Computed values

At the DFT-PBEsol level, Ti2ZnGe [P4/mmm, No. 123] shows a lowest optical phonon frequency at Γ (imaginary shown as negative) of 159.5 cm^-1.
At the r²SCAN+rVV10 level, K2CaCdBi2 [Ibam, No. 72] shows an average atomic basin volume of potassium from Bader analysis of 25.6 Å^3, an average atomic basin volume of calcium from Bader analysis of 16.6 Å^3, an average atomic basin volume of cadmium from Bader analysis of 27.2 Å^3 and an average atomic basin volume of bismuth from Bader analysis of 61.4 Å^3.
At the DFT-PBEsol level, MgFe [P6/mmm, No. 191] shows a net magnetization of 0.00 μB per atom.
According to DFT-r2SCAN, Sc3Si5 [Fdd2] has a reflectance at 450 nm of 53 %, a reflectance at 550 nm of 54 %, a reflectance at 633 nm of 54 % and a reflectance at 650 nm of 55 %.
At the DFT-HSE06 level, Ga5As3Te3 [Cm, No. 8] shows an atomic volume of 26.5 Å3/atom.
At the r²SCAN+rVV10 level, KTl2UTe4 [P2/m, No. 10] shows a N(EF) including spin-orbit coupling of 0.57 per eV per atom.
At the r²SCAN+rVV10 level, Ba6SrBi3F8 [Pbam] shows a mass density of 6.07 g/cm^3, an E_hull (compound itself excluded from the hull) of 6 meV per atom and a cohesive energy (E_coh) of 4.86 eV/atom.
At the DFT-r2SCAN level, YSc2Ni [Cmcm, No. 63] shows a net magnetization of 0.28 μB per atom.
At the DFT-r2SCAN level, Y3RhIr2Al2Sn [Amm2, No. 38] shows an EFG tensor eigenvalue Vzz for Rh of -1.14 ×10²¹ V/m², an EFG tensor eigenvalue Vzz for Al of 0.90 ×10²¹ V/m², an EFG asymmetry parameter η at the Al site of 0.39, a magnitude of CQ(Al) of 3.20 MHz and an Al NQR frequency ν_NQR (highest line) of 0.933 MHz.
According to DFT-r2SCAN, CaY5Se6 [C2/m] has a reflectance at 450 nm of 8 %, a reflectance at 550 nm of 46 %, a reflectance at 633 nm of 73 % and a reflectance at 650 nm of 76 %.
At the r²SCAN+rVV10 level, Ti(10-11) (P63/mmc) grown on YP(100) (Fm-3m) shows a work per unit area to separate the interface into two free surfaces of 2.66 J m-2, a closest atomic contact across the interface of 2.51 Å and a Φ(Ti) − Φ(YP) of -0.10 eV.
According to r²SCAN+rVV10, ZrCl4 [P2/c, No. 13] has a minimum Zr–Cl interatomic distance of 2.32 Å.
According to OFR2, VTa [Cmmm, No. 65] has a theoretical electronic band gap of 0.00 eV.
At the r²SCAN+rVV10 level, ordered Rb0.5K0.5HgBr3 [R3, No. 146] shows a Rb 4p electron count per atom (filled states) of 6.0, a centroid of the occupied Rb 4p PDOS (E_VBM = 0) of -9.66 eV, a K 3p electron count per atom (filled states) of 6.0, a centroid of the occupied K 3p PDOS (E_VBM = 0) of -12.63 eV, a Hg 5d electron count per atom (filled states) of 10 and a centroid of the occupied Hg 5d PDOS (E_VBM = 0) of -5.99 eV.
At the DFT-r2SCAN level, SrGaPO [P63mc] shows an elastic constant C11 of 144 GPa, an elastic constant C12 of 51.5 GPa, an elastic constant C13 of 42.1 GPa, an elastic constant C33 of 107 GPa and an elastic constant C44 of 39.8 GPa.
According to DFT-r2SCAN, Rb4(O2)3 [Fdd2, No. 43] has a logarithmic derivative of the magnetic moment with respect to volume of 0.06 and an inverse volume compressibility of 26.3 GPa.
At the r²SCAN+DMFT at 600 K with a fixed double counting, paramagnetic level, Y2FeAl4Ge2 [I4/mmm, No. 139] shows a DMFT-calculated electronic gap of the paramagnet of 0.0 eV, a mass renormalisation factor within DMFT of 1.11, a DMFT electronic specific heat coefficient per formula unit of 10.7 mJ/(mol K²), a highest DMFT-calculated instantaneous local moment along the quantization axis of 1.59 μ_B and a largest screened local moment along one axis from paramagnetic DMFT of 0.20 μ_B.
According to r²SCAN+D3(BJ), TiRe3S5Te3 [P3m1, No. 156] has a theoretical electronic band gap of 0.00 eV.
At the DFT-r2SCAN level, ordered Hf1.5Zr0.5Rh [P4mm, No. 99] shows a density of states at the Fermi level of 0.69 per eV per atom.
At the DFT-HSE06 level, the (001) surface plane of IrP3O9 [P-1, No. 2] (top layer a half-occupied layer of Ir, then O, from the bulk band edges) shows a surface electron affinity χ of 2.58 eV.
According to DFT-r2SCAN, Rb2UTa3O12 [R-3m, No. 166] has a minimum Ta–O interatomic distance of 1.96 Å, a minimum U–O interatomic distance of 2.06 Å and a minimum Rb–O interatomic distance of 3.16 Å.
At the r²SCAN+rVV10 level, BaAg2RhCl8 [P-1, No. 2] shows an atomic volume of 24.3 Å3/atom.
According to DFT-r2SCAN, a neutral vacant Hf site (Va_Hf) (site 2 of 3) in Hf3NbCN2 [Imm2, No. 44] (35 atoms/cell) has an average displacement of first-nearest-neighbor atoms away from the defect site of 0.046 Å and a maximum change in position of a host atom of 0.082 Å.
According to r²SCAN+rVV10, BaBi2Sb [P4/mmm] has a L* (CIELAB colour) of 88, an a* (CIELAB colour) of 1, a CIELAB b* (+ yellow, − blue) of 6 and a CIELAB chroma C* of 6.